Simulation summary

r²SCAN run on La5Ga2Sb [I4/mcm] finished: states at the Fermi level = 0.77 per eV per atom
r²SCAN run on CsLiSO4 [P21/c] finished: electron density of states mass = 0.54 m_e, effective density of conduction states at 300 K = 9.8e+18 per cm³, distance to the next conduction band = 0.92 eV, hole mass = 15 m_e, hole density of states mass = 14 m_e, effective density of valence states at 300 K = 1.3e+21 per cm³
r²SCAN run on Sr3AcRhO6 [R-3c] finished: electron effective mass = 3.80 electron masses
r²SCAN run on Ba4Al3Sn [Pmm2] finished: mean Bader charge (Ba) = 1.13 e, mean Bader charge (Al) = -0.90 e, mean Bader charge (Sn) = -1.81 e
B3LYP run on wolframite-type GaTaO4 [P2/c], +2.4% biaxial strain in the (001) plane finished: lowest optical phonon at the zone centre (negative if imaginary) = 102.9 cm⁻¹
r²SCAN run on BaSrZr2O6 [Cmmm] (remark: has imaginary modes) finished: most imaginary phonon frequency = -107 cm-1, highest phonon frequency = 807 cm-1
r²SCAN run on CsGdZnO3 [Cmcm] finished: volume = 19 Å³ per atom
HSE06 run on Sn0.875Rh0.125S [Pnma], random alloy (remark: The cell didn't keep the structure that is given, since its atoms moved up to 1.4 Å from their sites, so its values are those of a distorted form) finished: calculated band gap = 0.8 eV
r2SCAN with spin–orbit coupling run on VO(PO4) [P4/n] finished: valence spin splitting = 0.00 meV, valence spin splitting coefficient α = 0.00 eV Å, conduction spin splitting = 0.00 meV, conduction spin splitting coefficient α = 0.00 eV Å
r2SCAN+rVV10 run on La2SbS [P-3m1] finished: electrons per atom (filled shells, Sb 5p) = 3.7, band centre from the Fermi level (filled shells, Sb 5p) = -2.04 eV, electrons per atom (filled shells, S 3p) = 4.5, band centre from the Fermi level (filled shells, S 3p) = -4.49 eV
r2SCAN shifted to the HSE06 gap run on Sr2GdRuO6 [C2/m] finished: refractive index at 589 nm (at 24° from c) = 2.37, refractive index at 589 nm (at 19° from b) = 2.38, refractive index at 589 nm (at 51° from a) = 2.39
HSE06 run on MoFeGa [I4mm] (remark: doubtful) finished: calculated band gap = 0.0 eV
r2SCAN+U+rVV10 run on Rb2CoMnBr6 [P-1] finished: magnetisation = 0.081 T
r²SCAN run on Sr3Ga2O6 [R-3c] finished: density = 4.66 g/cm³, energy above competing phases = 22 meV/atom, cohesive energy = 5.20 eV/atom
TM run on Sc2WB6 [P6/mmm] finished: formation energy = -0.8 eV per atom
r²SCAN run on TiPt2Zn2 [C2/m] finished: resistivity times mean free path along worst axis = 25.6 ×10⁻¹⁶ Ω m²
r²SCAN run on ScZnIn [Imm2] finished: mean Bader basin volume (Sc) = 13.1 Å³, mean Bader basin volume (Zn) = 20.0 Å³, mean Bader basin volume (In) = 27.1 Å³
r2SCAN+rVV10 run on PdTe5 [P2/m] finished: colour CIELAB (L*) = 89, colour CIELAB (a*) = 1, colour CIELAB (b*) = 1, colour CIELAB (C*) = 2
r2SCAN shifted to the HSE06 gap run on CuCoS2 [R-3m] finished: calculated onset above band gap = 1.20 eV, onset of direct absorption at 10 per μm = 2.59 eV, direct absorption at 589 nm = 0.00 per μm, efficiency of an ideal solar cell 0.5 μm thick by direct absorption = 5.3 %
r²SCAN run on Ca6CrN5 [P63/mcm] finished: elastic constant (C11) = 132 GPa, elastic constant (C12) = 79.7 GPa, elastic constant (C13) = 38.7 GPa, elastic constant (C33) = 163 GPa, elastic constant (C44) = 29.1 GPa
r2SCAN+rVV10 run on C6H14O5 [P21] finished: energy above hull = 156 meV/atom, cohesive energy = 4.26 eV/atom, density = 1.47 g/cm³
r²SCAN run on BaY2O4 [Fd-3m] finished: electron effective mass = 0.47 electron masses
r²SCAN run on Zr2Cr4Ga3N3 [C2/c] finished: formation energy = -0.8 eV per atom
r²SCAN run on LaYGa2Al2 [P-3m1] finished: mean interband ε2 from 800 to 2500 nm = 16
r²SCAN run on Y3IrPtAgIn3 [P-6] finished: states at the Fermi level = 0.62 per eV per atom
HSE06 run on kesterite Cu2MgSnSe4(001) slab, outermost layer Sn (out of CuSn), subsurface 2 Se, from the bulk band edges finished: surface electron affinity = 4.5 eV
r²SCAN run on RhInSn [F-43m] finished: electrons per atom (filled shells, Sn 5s) = 1.3, band centre from the Fermi level (filled shells, Sn 5s) = -7.80 eV, electrons per atom (filled shells, Sn 5p) = 2.5, band centre from the Fermi level (filled shells, Sn 5p) = -3.42 eV
HSE06 run on ZnFeF4 [Cmmm] finished: calculated least direct gap = 3.19 eV
r2SCAN+rVV10 run on LaCuSe2 [P21/c], at 300 K finished: lattice thermal conductivity (a) = 0.69 W/(m K), lattice thermal conductivity (b) = 0.53 W/(m K), lattice thermal conductivity (c) = 1.3 W/(m K)
r2SCAN+rVV10 run on BaMg2MnTe4 [Cmcm] finished: energy above hull = 84 meV/atom, cohesive energy = 3.52 eV/atom, density = 5.15 g/cm³, formation energy with spin-orbit coupling = -1.099 eV/atom
r2SCAN shifted to the HSE06 gap run on GeNb2O6 [R3m] finished: refractive index at 589 nm (across c) = 2.33, refractive index at 589 nm (along c) = 2.42
r²SCAN run on PtSc6S4 [Cmcm] finished: resistivity times mean free path along worst axis = 37.1 ×10⁻¹⁶ Ω m²